DFT results

At the PBE+U level, kosmochlor (NaCrSi$_{2}$O$_{6}$) shows an isotropic shear modulus of 71.1 GPa, an isotropic Young's modulus of 178 GPa, an isotropic Poisson's ratio of 0.250, an elastic constant C11 of 202 GPa, an elastic constant C12 of 83.2 GPa and an elastic constant C13 of 53.2 GPa.

According to r2SCAN, Ag2 Ba1 Ga1 Sn1 (Imm2) has a bulk modulus of 53 GPa.

At the r2SCAN+rVV10 level, C$_{14}$H$_{13}$N$_{3}$ (P-1) shows a nearest neighbours (H–N) of 1.02 Å, a nearest neighbours (C–H) of 1.08 Å, a nearest neighbours (C–N) of 1.16 Å and a nearest neighbours (C–C) of 1.38 Å.

According to r2SCAN, Au4 Mg3 Zn2 (C2/m) has an elastic constant (C44) of 40.1 GPa, an elastic constant (C55) of 23.7 GPa, an elastic constant (C66) of 57.5 GPa, an elastic constant (C15) of -3.6 GPa, an elastic constant (C25) of -12.7 GPa and an elastic constant (C35) of -15.2 GPa.

At the r2SCAN level, Ag4 Ca1 Pd2 (I4/mmm) shows a plasma frequency of 4.98 eV, a rms Fermi velocity of 7.59 ×10⁵ m/s, a resistivity times mean free path of 15.4 ×10⁻¹⁶ Ω m², a lowest plasma frequency of 4.38 eV, a highest plasma frequency of 5.25 eV and a resistivity times mean free path along best axis of 13.8 ×10⁻¹⁶ Ω m².

At the r2SCAN+U level, Co1 O14 S2 Te2 Y2 (P-1) shows an other spins edge below the valence band top of 0.04 eV and an other spins edge above the conduction band bottom of 0.35 eV.

According to r2SCAN, Cu2 Nd1 O8 Sm3 (P4mm) has an electron mass (in the ab plane) of 0.55 m_e.

According to r2SCAN+U+rVV10, CrF$_{5}$ (chromium(V) fluoride) (Pbcm) has a rms displacement at 298 K (Cr, a) of 0.140 Å, a rms displacement at 298 K (Cr, b) of 0.126 Å, a rms displacement at 298 K (Cr, c) of 0.117 Å, a rms displacement at 298 K (F, a) of 0.178 Å, a rms displacement at 298 K (F, b) of 0.173 Å and a rms displacement at 298 K (F, c) of 0.152 Å.

According to r2SCAN with spin–orbit coupling, electrons in BiInTa2O8 (P-1) has a highest power factor over relaxation time (300 K) of 12 ×10¹⁰ W/(m K² s), a highest power factor over relaxation time (600 K) of 12 ×10¹⁰ W/(m K² s) and a highest power factor over relaxation time (900 K) of 12 ×10¹⁰ W/(m K² s).

At the HSE06 level, Na$_{2}$Zn(SeO$_{4}$)$_{2}$·2H$_{2}$O (P-1) shows a calculated least direct gap of 5.63 eV and a calculated band gap with spin-orbit coupling of 5.45 eV.

According to r2SCAN, Cl1 F1 Rb1 (I4/mmm) has a formation energy of -2.0 eV/atom.

According to r2SCAN+rVV10, a Ge1 Hf2 Pt2 Sn1(001) slab (P-4m2) (remark: may be polar) has a surface energy of 2.3 J/m2.

According to r2SCAN, Co1 Sc6 Se5 (C2/m) has a nearest neighbours (Co–Sc) of 2.43 Å and a nearest neighbours (Sc–Se) of 2.75 Å.

According to r2SCAN, C at an interstitial site in amorphous InO (atomic ratio In:O = 40:60) (averaged over sites, E$_{F}$ = E$_{VBM}$, μ$_{C}$ = E(graphite) per atom) (remark: the same calculation in HSE06 failed its lab check; a learned potential made the glass) has a formation energy (charge +4) of -4.68 eV and a formation energy (charge -2) of 8.42 eV.

At the r2SCAN level, TlAl(SO$_{4}$)$_{2}$ (anhydrous thallium alum) (P-3m1) shows a distance to the next valence band of 0.00 eV.

At the HSE06 level, Na2HgSnSe4 (I-42m) shows a mean electron effective mass of 0.20 m_e.

According to r2SCAN with spin–orbit coupling, holes in ordered Mg$_{0.5}$Hg$_{0.5}$Se (Cm) (remark: The undoped crystal's own electrons and holes change the coefficient by 10 μV/K or more up to 10¹⁸ per cm³ at 900 K, and the second set's often at heavier doping and lower temperature too. Those values hang on the gap, and on giving electrons and holes the same relaxation time. r2SCAN usually makes a gap too narrow. HSE06 gives these bands a gap of 1.43 eV) has a highest power factor over relaxation time (with a coefficient of at least 100 microvolt per K, 300 K) of 7.3 ×10¹⁰ W/(m K² s).

According to HSE06, UTe2Cl (Cmcm) has a calculated band gap of 0.1 eV.

At the SOGGA11 level, HfTi3Rh4As4 (P-43m) (remark: doubtful) shows a static dielectric constant of 26.

According to HSE06, Cs1 Fe1 O4 Si1 (Pna2$_{1}$) has a calculated least direct gap of 4.66 eV.

According to r2SCAN, ScMgAu4Al2 (R-3m) has a mean Bader basin volume (Sc) of 10.3 Å³, a mean Bader basin volume (Mg) of 5.3 Å³, a mean Bader basin volume (Au) of 25.8 Å³ and a mean Bader basin volume (Al) of 9.2 Å³.

At the r2SCAN with spin–orbit coupling level, SrCuTeF (P4/nmm) shows a undoped conductivity over relaxation time (a, 900 K) of 0.00024 ×10¹⁸ per Ω m s and a undoped conductivity over relaxation time (c, 900 K) of 2.9e-05 ×10¹⁸ per Ω m s.

According to r2SCAN+U, Ba1 Fe4 O11 Ti2 (C2/c) has an energy above hull of 34 meV/atom and a density of 5.25 g/cm³.

According to r2SCAN, Ti8ZnC4 (C2/m) has a formation energy of -0.7 eV/atom.

At the PBEsol level, ScGe (scandium monogermanide) (Cmcm) (ε$_{biax}$ = -0.8% in the (001) plane) shows a lowest optical phonon at the zone centre (negative if imaginary) of 116.4 cm⁻¹.

Measurements on Fe2B (I4/mcm) find a resistivity of 38 μΩ cm (293 K). At the PBEsol level, tetragonal iron hemiboride shows a resistivity at 300 K (a) of 24 μΩ cm and a resistivity at 300 K (c) of 10 μΩ cm.

According to r2SCAN, V3Ni4Si4 (Immm) has an elastic constant (C11) of 283 GPa, an elastic constant (C12) of 113 GPa, an elastic constant (C13) of 102 GPa, an elastic constant (C22) of 304 GPa, an elastic constant (C23) of 92.0 GPa and an elastic constant (C33) of 367 GPa.

At the r2SCAN level, Al1 Mg2 Rh1 (P6$_{3}$/mmc) shows a density of 4.232 g/cm³, a mean distance to the nearest neighbour of 2.677 Å, a lattice constant a of 4.319 Å, a lattice constant c of 8.672 Å and a mean distance from the Rh site to its 11 nearest neighbours of 2.780 Å.

According to r2SCAN, Ge3 Hf1 Pd3 Sc2 (Amm2) has a states at the Fermi level of 0.58 per eV per atom.

Experimentally, Cu2O (Pn-3m) has a = 4.27 Å and a density of 6 g/cm³ (cubic). At the r2SCAN level, Cu$_{2}$O (red copper oxide) (Pn-3m) shows a lattice constant a of 4.258 Å, a density of 6.157 g/cm³, a mean distance to the nearest neighbour of 1.844 Å, a shortest distance from Cu to its first shell of neighbours of 1.844 Å and a longest distance from Cu to its first shell of neighbours of 1.844 Å.

According to r2SCAN, In1 N2 S1 Ti4 (P-6m2) has a plasma energy of 3.6 eV, a root mean square Fermi speed of 0.36 ×10⁶ m/s, a states of both spins at Fermi level of 0.51 per eV per atom, an electron phonon coupling lambda of 0.42, a transport electron phonon coupling of 0.43 and a phonon energy below which half of the transport coupling lies of 31 meV.

According to r2SCAN+rVV10, PdS$_{2}$ (palladium disulfide) (C2/m) (evaluated at temperature T = 600 K) has a lattice thermal conductivity within one 100 nm grain (a) of 0.43 W/(m K), a lattice thermal conductivity within one 100 nm grain (b) of 12 W/(m K) and a lattice thermal conductivity within one 100 nm grain (c) of 4.9 W/(m K).